CuC32N8Cl16 (C2/m) was studied in r2SCAN+rVV10, where its ⟨q_Bader⟩(Cu) equals 1.10 e, its ⟨q_Bader⟩(C) equals 0.37 e, its ⟨q_Bader⟩(N) equals -1.30 e and its ⟨q_Bader⟩(Cl) equals -0.16 e.